r²SCAN gives AgMgVO4 (space group Pnma) a frequency of the strongest IR mode of 824 cm⁻¹, a band strength A of the most intense IR absorption of 1265 km/mol, a total IR intensity of 5048 km/mol and a wavenumber of the highest-lying longitudinal polar phonon of 925 cm⁻¹.